AgI2Br2 (R-3m) | vdW-DF3-opt2 | net magnetization 0.00 μB per atom
fluorine on the (111) surface of germanium | PBEsol | grafting energy -0.130 eV per site